Calculated properties

Compound	Symmetry	System	Method	Result	experiment
BaCaBiPO6	R3	-	DFT-HSE06	formation energy -2.16 eV per atom	-
nickel titanium sulfide NiTi2S4	Cm	-	DFT-r2SCAN	solar absorptance of an opaque sample 57 %; visible light transmittance of a 10 nm film 36 %; width of the energy range where the principal components of Re ε differ in sign 0.00 eV; mean imaginary part of the interband dielectric function from 800 to 2500 nm 19	-
LaTaO4	C2/c	-	DFT-r2SCAN	root mean square displacement (RMSD) of O along the crystallographic a axis at 298 K 0.086 Å; r.m.s. amplitude of vibration of oxygen parallel to the b axis at 298 K 0.083 Å; root mean square atomic displacement (O, ∥ c, 298 K) 0.086 Å	-
Ga5P4Sb	Imm2	+1% biaxial strain in the (100) plane	mBEEF	atomic volume 22.2 Å3/atom	-
hafnium tantalum antimonide Hf3TaSb	C2/m	-	DFT-r2SCAN	mean imaginary part of the interband dielectric function from 800 to 2500 nm 36	-
rubidium iron fluoride Rb2FeF5	P4/mmm	+3% uniaxial strain along [001], other dimensions held	DFT-r2SCAN	largest atomic spin magnetic moment 4.223 μB; E_strained − E_unstrained 4.316 meV/atom; stress along the uniaxial loading direction (positive for tension) 2.763 GPa	unstrained Rb2FeF5 (Pnma): ordered moment 3.5 μB (for Fe, 0 K, neutron diffraction)
Sc-Co-Cu compound Sc5Co2Cu	I4/mcm	-	DFT-r2SCAN	number of electrons per f.u. not assigned to any atom 0.05	-
zirconium tantalum antimonide ZrTaSb	I4/mmm	(1 0 1) surface, terminated by half a layer of Ta, with Sb beneath	DFT-r2SCAN	mean of the two principal surface stresses (tension positive) 0.9 N/m	-